r2SCAN predicts that cubic AlPtFe2 (F-43m, no. 216) has a colour CIELAB (L*) of 78, a colour CIELAB (a*) of 4, a colour CIELAB (b*) of 5 and a colour CIELAB (C*) of 6.
r2SCAN+U predicts that rhombohedral MoInZn2O5 (R3m, no. 160) has a theoretical least direct gap of 0.29 eV.
r2SCAN predicts that tetragonal MoGd2O6 (I-42m, no. 121) has a distance to the next valence band of its spin of 0.02 eV.
r2SCAN+rVV10 gives monoclinic AgSb2 (P2_1/c, no. 14) an electrons per atom (filled shells, Ag 4d) of 9.9, a band centre from the valence band top (filled shells, Ag 4d) of -4.56 eV, an electrons per atom (filled shells, Sb 5s) of 1.7, a band centre from the valence band top (filled shells, Sb 5s) of -9.38 eV, an electrons per atom (filled shells, Sb 5p) of 3.4 and a band centre from the valence band top (filled shells, Sb 5p) of -2.99 eV.
LDA predicts that tetragonal InGa2Zr (P4/mmm, no. 123) has a lowest optical phonon at the zone centre (negative if imaginary) of 111.8 cm⁻¹.
r2SCAN+rVV10 predicts that Sn3Bi (Fm-3m) has a mean Bader basin volume (Sn) of 27.1 Å³ and a mean Bader basin volume (Bi) of 29.4 Å³.
G0W0 from r2SCAN predicts that monoclinic BPON2 (Cc, no. 9) has a theoretical least direct gap by G0W0 with spin-orbit coupling of 8.34 eV and a theoretical excess of the least direct gap over the band gap by G0W0 with spin-orbit coupling of 0.06 eV.
r2SCAN+rVV10 predicts that monoclinic Y4SiAsTe2 (P2/m, no. 10) has a reflectance (450 nm) of 33 %, a reflectance (550 nm) of 34 %, a reflectance (633 nm) of 35 % and a reflectance (650 nm) of 35 %.
r2SCAN+U gives Ba3Fe2WO9 (P63mc) a bulk modulus of 129 GPa.
r2SCAN+rVV10 predicts that orthorhombic MgSb3 (Cmcm, no. 63) has an electrons per atom (filled shells, Sb 5s) of 1.8, a band centre from the Fermi level (filled shells, Sb 5s) of -8.94 eV, an electrons per atom (filled shells, Sb 5p) of 3.6 and a band centre from the Fermi level (filled shells, Sb 5p) of -2.57 eV.
LDA gives NbO (Pm-3m) (remark: without LO-TO splitting) a highest zone-center phonon frequency of 529 cm-1.
r2SCAN predicts that SrMg3Au2 (P6/mmm) has a states at the Fermi level of 0.44 per eV per atom.
r2SCAN gives La3MnGa3 (C2/m) a bulk modulus of 51 GPa.
r2SCAN gives orthorhombic Au5SrSi2 (Immm, no. 71) an electrons per atom (filled shells, Au 5d) of 9.7, a band centre from the Fermi level (filled shells, Au 5d) of -4.93 eV, an electrons per atom (filled shells, Si 3p) of 3.3 and a band centre from the Fermi level (filled shells, Si 3p) of -3.91 eV.
r2SCAN+D3(BJ) predicts that Mg2In2S3Te2 (P-3m1) has a lowest optical phonon at the zone centre (negative if imaginary) of 23.39 cm⁻¹.
r2SCAN+U shifted to the HSE06 gap gives monoclinic VAs3O9 (Cc, no. 9) a refractive index at long wavelengths of 1.78, an electronic permittivity of 3.16, a refractive index at 589 nm of 1.81, a birefringence at long wavelengths of 0.035, a birefringence at 589 nm of 0.037 and a Abbe number of 34.
r2SCAN+rVV10 gives the Sr2PdO3(001) [Immm]/MoTe2(0001) [P6_3/mmc] interface a work of separation of 0.420 J/m², a shortest distance across of 3.32 Å and an interface dipole of -1.00 eV.
r2SCAN+rVV10 predicts that triclinic Tl2GeS3 (P-1, no. 2) has a mean on site force constant (Tl) of 26 N/m, a mean on site force constant (Ge) of 260 N/m and a mean on site force constant (S) of 114 N/m.
r2SCAN gives a monoclinic Nb2MnMg2O8(100) slab (C2/c, no. 15) a surface energy of 1.05 J/m2.
r2SCAN + spin-orbit coupling predicts that n-type conduction in monoclinic BeMgSe2 (Cm, no. 8) has a Seebeck coefficient at 600 K (doping 1e+18 per cm³) of -584 μV/K, a Seebeck coefficient at 600 K (doping 1e+19 per cm³) of -386 μV/K, a Seebeck coefficient at 600 K (doping 1e+20 per cm³) of -197 μV/K and a Seebeck coefficient at 600 K (doping 1e+21 per cm³) of -61 μV/K.
r2SCAN gives tetragonal NiCo4 (I4/m, no. 87) a rms displacement at 298 K (Co, c) of 0.068 Å, a rms displacement at 298 K (Co, perpendicular to c) of 0.071 Å, a rms displacement at 298 K (Ni, c) of 0.069 Å and a rms displacement at 298 K (Ni, perpendicular to c) of 0.070 Å.
r2SCAN predicts that monoclinic NbP3O9 (Cc, no. 9) has a gap slope with pressure of 22.9 meV/GPa, a theoretical gap slope with log volume of -0.97 eV, a theoretical least direct gap slope with log volume of -1.07 eV, a log moment slope with log volume of 0.09 and a hydrostatic bulk modulus of 42.4 GPa.
r2SCAN+U predicts that Mn3O2F4 (Pmn21) has an energy above hull of 44 meV/atom and a density of 4.34 g/cm³.
r2SCAN+rVV10 predicts that the YSi2(10-10) [P6/mmm]/RuAl(110) [Pm-3m] interface has a work of separation of 3.76 J/m², a shortest distance across of 2.22 Å and a contact potential of -0.16 eV.